Simulation summary

Formula  Symmetry  Case  Method  Result  experiment
orthorhombic MgZnO2  Pmc21  -  a photodiode's simulation (drift-diffusion, with HSE06's gap and AMSET on r2SCAN's bands)  photodetector bandwidth 8.80 GHz; bandwidth × quantum efficiency 8.80 GHz; saturation photocurrent density 380.9 A/cm²; QE (λ = 193 nm) 100 %  -
rock-salt EuSe  Fm-3m  -  DFT (PBE)  total magnetic moment per atom 3.5 μB per atom  saturation moment per atom = 3.5 μB (rock salt, 0 K, saturation magnetisation)
orthorhombic Cs2ZnS2  Ibam  -  r2SCAN+rVV10 shifted to the HSE06 gap  n (E ∥ a, λ = 589 nm) 2.05; index of refraction along b at a wavelength of 589 nm 2.05; refractive index nc at 589 nm 2.14  -
hexagonal CuS (10-11)  -  terminated by CuS over Cu  DFT (r2SCAN)  isotropic part of the surface stress tensor (positive for tension) 1.0 N/m  -